Computed values

Compound, Symmetry, Case, Functional, Cohesive energy [eV per atom], expt.
rhodochrosite (MnCO3), R-3c, -, r²SCAN, 5.60, -
monazite-type SrSeO4, -, -, r²SCAN, 4.47, -
Mo2S3, P21/m, -, r²SCAN, 4.82, -
rock-salt RbBr, Fm-3m, on the r2SCAN+rVV10 structure, diffusion Monte Carlo, 3.15, cohesive energy = 3.05 eV per atom
CsCl-type YRh, -, -, r²SCAN, 5.65, -
tetragonal CsAuBr3 perovskite, -, -, r2SCAN+rVV10, 2.83, -
AuTeI, P21/c, -, r²SCAN, 2.47, -
D024 ZrPd3, -, on the r2SCAN structure, RPA, 5.05, -